Computed values

crystal; symmetry; case; theory; result
Ga5P4As; R3m; -; MS0; volume 20.8 A^3/atom
cubic NbO(110)/C40 NbGe₂(10-10) junction; -; -; r²SCAN+rVV10; "ideal work of separation 2.15 J/m2; shortest interfacial contact distance 2.04 Å; ΔΦ (NbO relative to NbGe₂) -1.26 eV"
Ag₅Ga₃; Pmm2; -; r2SCAN; "ε1 at 633 nm -24; optical dielectric constant (imaginary part, 633 nm) 16"
BaSbBr; P2₁/m; at 300 K; r²SCAN+rVV10; "percentage ratio of third-order to harmonic forces under classical thermal sampling 23; four-phonon share of heat-carrying phonon scattering in per cent 15; percentage contribution of tunneling to thermal conductivity 3"